Formula  Symmetry  System  Functional  Result  measured
AlVO4  P-1  element: V  r²SCAN+U, harmonic, at constant volume  r2SCAN+U harmonic constant-volume heat capacity at 298 K 101.4 J/(mol K)  -
Zr4Mo2In3C3  C2/c  -  r2SCAN meta-GGA  ΔE_hull 42 meV atom⁻¹; cohesion energy 5.93 eV atom⁻¹; DOS at the Fermi level 0.35 per eV per atom; band value of the electronic specific heat coefficient 9.8 mJ/(mol K²); density 7.74 g/cm³  -
WRhAl  P3112  -  PBEsol+DMFT  linear specific heat coefficient γ 3.921 mJ/(mol K²)  -
CeCo4B4  P42/nmc  -  r2SCAN meta-GGA  ΔE_hull 5 meV atom⁻¹; cohesion energy 5.69 eV atom⁻¹; DOS at the Fermi level 0.26 per eV per atom; band value of the electronic specific heat coefficient 5.58 mJ/(mol K²); density 7.83 g/cm³  -
MoMnFeZn  F-43m  -3% biaxial strain in the (001) plane  PBEsol+DMFT  linear specific heat coefficient γ 25.072 mJ/(mol K²)  -
CoSi (cobalt monosilicide)  C2/m  -  r2SCAN meta-GGA  lowest ω_opt(Γ) (< 0 if imaginary) 225.3 cm-1; average linear thermal expansion coefficient at room temperature 10.40 ppm/°C; Grüneisen parameter at room temperature 2.027; Cp at room temperature 45.04 J/(mol K); S(298.15 K) 48.10 J/(mol K)  CoSi (P213): linear thermal expansion coefficient = 11.1 10⁻⁶/K (293 to 1073 K), heat capacity = 10.6 cal/(mol K) (293 K), standard entropy = 10.2 cal/(mol K) (298 K)
La2MgRh3P4  P-4m2  -  r2SCAN meta-GGA  ΔE_hull 49 meV atom⁻¹; cohesion energy 5.13 eV atom⁻¹; DOS at the Fermi level 0.34 per eV per atom; band value of the electronic specific heat coefficient 8.1 mJ/(mol K²); density 6.89 g/cm³  -
VSbO5  C2/c  -  r²SCAN, harmonic, at constant volume  harmonic heat capacity CV at 298 K (r2SCAN) 124.6 J/(mol K)  -
ordered LaPd2Ga0.5Al1.5  P-4m2  -  r2SCAN meta-GGA  ΔE_hull 15 meV atom⁻¹; cohesion energy 4.67 eV atom⁻¹; DOS at the Fermi level 0.68 per eV per atom; band value of the electronic specific heat coefficient 8.00 mJ/(mol K²); density 7.20 g/cm³  -
BiMnSe2  R-3m  -  r²SCAN+rVV10  ΔE_hull 123 meV atom⁻¹; cohesion energy 3.38 eV atom⁻¹; DOS at the Fermi level 0.42 per eV per atom; band value of the electronic specific heat coefficient 3.92 mJ/(mol K²); density 7.06 g/cm³; formation enthalpy with spin-orbit coupling -0.519 eV atom⁻¹  -
Y2C electride  R-3m  -  DFT (PBEsol)  lowest ω_opt(Γ) (< 0 if imaginary) 135.0 cm-1; average linear thermal expansion coefficient at room temperature 6.477 ppm/°C; Grüneisen parameter at room temperature 0.698; Cp at room temperature 68.34 J/(mol K); S(298.15 K) 84.96 J/(mol K)  -
Sc3Cr2Mn7  C2  -  r2SCAN meta-GGA  ΔE_hull 72 meV atom⁻¹; cohesion energy 3.51 eV atom⁻¹; DOS at the Fermi level 0.79 per eV per atom; band value of the electronic specific heat coefficient 22.3 mJ/(mol K²); density 5.10 g/cm³  -
Zr6RuPt  I4/mmm  -  r2SCAN meta-GGA  ΔE_hull 82 meV atom⁻¹; cohesion energy 6.18 eV atom⁻¹; DOS at the Fermi level 1.01 per eV per atom; band value of the electronic specific heat coefficient 19.04 mJ/(mol K²); density 8.57 g/cm³; formation enthalpy with spin-orbit coupling -0.410 eV atom⁻¹  -
V6W5Al  Immm  -  r2SCAN meta-GGA  ΔE_hull 38 meV atom⁻¹; cohesion energy 6.07 eV atom⁻¹; DOS at the Fermi level 0.71 per eV per atom; band value of the electronic specific heat coefficient 20.2 mJ/(mol K²); density 12.04 g/cm³; formation enthalpy with spin-orbit coupling -0.111 eV atom⁻¹  -
TaPt6Ag  P4/mmm  -  r2SCAN meta-GGA  ΔE_hull 0.0 meV atom⁻¹; cohesion energy 6.07 eV atom⁻¹; DOS at the Fermi level 0.74 per eV per atom; band value of the electronic specific heat coefficient 13.92 mJ/(mol K²); density 19.41 g/cm³; formation enthalpy with spin-orbit coupling -0.438 eV atom⁻¹  -
AlB2-type scandium diboride (ScB2)  -  -  r²SCAN, quasi-harmonic to first order, at constant pressure, with the electrons' part, if any  r2SCAN isobaric heat capacity at room temperature 49.5 J/(mol K)  -
NbMnRuGa  F-43m  (001) plane strained biaxially by -1.5%  PBEsol+DMFT  linear specific heat coefficient γ 24.500 mJ/(mol K²)  -
YP2  P21/c  -  r2SCAN meta-GGA  ΔE_hull 55 meV atom⁻¹; cohesion energy 4.84 eV atom⁻¹; DOS at the Fermi level 0.03 per eV per atom; band value of the electronic specific heat coefficient 0.18 mJ/(mol K²); density 4.21 g/cm³  -
YPd2In3  Immm  -  r2SCAN meta-GGA  ΔE_hull 64 meV atom⁻¹; cohesion energy 3.90 eV atom⁻¹; DOS at the Fermi level 0.49 per eV per atom; band value of the electronic specific heat coefficient 6.96 mJ/(mol K²); density 8.31 g/cm³  -
BaLaAu2Zn2  P-3m1  -  r2SCAN meta-GGA  ΔE_hull 1 meV atom⁻¹; cohesion energy 3.29 eV atom⁻¹; DOS at the Fermi level 0.51 per eV per atom; band value of the electronic specific heat coefficient 7.14 mJ/(mol K²); density 8.63 g/cm³; formation enthalpy with spin-orbit coupling -0.678 eV atom⁻¹  -
MnAl5  Pmma  -  r2SCAN meta-GGA  ΔE_hull 86 meV atom⁻¹; cohesion energy 3.60 eV atom⁻¹; DOS at the Fermi level 0.37 per eV per atom; band value of the electronic specific heat coefficient 5.16 mJ/(mol K²); density 3.43 g/cm³  -
TaRu3  Pm-3m  -  r2SCAN meta-GGA  vibrational contribution to the entropy at 50 K 12.0 J/(mol K); vibrational contribution to the entropy at 100 K 46.4 J/(mol K); vibrational contribution to the entropy at 200 K 102.4 J/(mol K); vibrational contribution to the entropy at 298 K 139.6 J/(mol K); vibrational contribution to the entropy at 600 K 207.6 J/(mol K); vibrational contribution to the entropy at 1000 K 258.4 J/(mol K)  -
Ti2Co2Pt  P4/mbm  -  r2SCAN meta-GGA  ΔE_hull 77 meV atom⁻¹; cohesion energy 5.39 eV atom⁻¹; DOS at the Fermi level 0.54 per eV per atom; band value of the electronic specific heat coefficient 6.35 mJ/(mol K²); density 10.1 g/cm³; formation enthalpy with spin-orbit coupling -0.487 eV atom⁻¹  -
ordered YSb0.2As0.8  I4/m  -  r²SCAN+rVV10  ΔE_hull 26 meV atom⁻¹; cohesion energy 5.40 eV atom⁻¹; DOS at the Fermi level 0.09 per eV per atom; band value of the electronic specific heat coefficient 0.42 mJ/(mol K²); density 5.65 g/cm³; formation enthalpy with spin-orbit coupling -1.722 eV atom⁻¹  -
RhPt  P4/nmm  -  PET-OMAD-S (machine-learned potential)  lowest ω_opt(Γ) (< 0 if imaginary) 92.39 cm-1; average linear thermal expansion coefficient at room temperature 7.932 ppm/°C; Grüneisen parameter at room temperature 2.419; Cp at room temperature 48.36 J/(mol K); S(298.15 K) 69.14 J/(mol K)  -
BaHf2O5  C2/m  -  r2SCAN meta-GGA  vibrational contribution to the entropy at 50 K 20.8 J/(mol K); vibrational contribution to the entropy at 100 K 60.8 J/(mol K); vibrational contribution to the entropy at 200 K 135.2 J/(mol K); vibrational contribution to the entropy at 298 K 193.6 J/(mol K); vibrational contribution to the entropy at 600 K 316.8 J/(mol K); vibrational contribution to the entropy at 1000 K 414.4 J/(mol K)  -
Ti2SiAsTe2  P-4m2  -  PBEsol+DMFT  linear specific heat coefficient γ 5.706 mJ/(mol K²)  -
Eu5Cr2O12  C2/m  -  r2SCAN meta-GGA  ΔE_hull 36 meV atom⁻¹; cohesion energy 5.56 eV atom⁻¹; DOS at the Fermi level 0.27 per eV per atom; band value of the electronic specific heat coefficient 12.0 mJ/(mol K²); density 6.93 g/cm³  -
PtTe2F  C2/m  -  r²SCAN+rVV10  vibrational contribution to the entropy at 50 K 20.4 J/(mol K); vibrational contribution to the entropy at 100 K 56.8 J/(mol K); vibrational contribution to the entropy at 200 K 112.4 J/(mol K); vibrational contribution to the entropy at 298 K 149.2 J/(mol K); vibrational contribution to the entropy at 600 K 217.2 J/(mol K); vibrational contribution to the entropy at 1000 K 267.6 J/(mol K)  -
SrAg2SiSe3S  P1  -  r²SCAN+rVV10  vibrational contribution to the entropy at 50 K 61.6 J/(mol K); vibrational contribution to the entropy at 100 K 139.2 J/(mol K); vibrational contribution to the entropy at 200 K 248.0 J/(mol K); vibrational contribution to the entropy at 298 K 320.0 J/(mol K); vibrational contribution to the entropy at 600 K 454.4 J/(mol K); vibrational contribution to the entropy at 1000 K 555.2 J/(mol K)  -
Sc6Ir2O  P21/c  -  r2SCAN meta-GGA  ΔE_hull 35 meV atom⁻¹; cohesion energy 5.88 eV atom⁻¹; DOS at the Fermi level 0.72 per eV per atom; band value of the electronic specific heat coefficient 15.30 mJ/(mol K²); density 6.65 g/cm³; formation enthalpy with spin-orbit coupling -1.295 eV atom⁻¹  -
hexagonal La2Ni7  -  -  r2SCAN meta-GGA  ΔE_hull 0.0 meV atom⁻¹; cohesion energy 4.75 eV atom⁻¹; DOS at the Fermi level 0.68 per eV per atom; band value of the electronic specific heat coefficient 14.40 mJ/(mol K²); density 8.66 g/cm³  density = 8.345 g/cm³ (Ce2Ni7 type, single crystal, 293 K, X-ray density, single-crystal X-ray diffraction)